Calculated properties

Formula & Space group & Functional & Cell volume [Å³] & Number of atoms in the cell \\
\hline
BaSrCo$_2$O$_6$ (barium strontium cobalt oxide) & No. 187 & SevenNet-0 (machine-learned potential) & 130.9 & 10 \\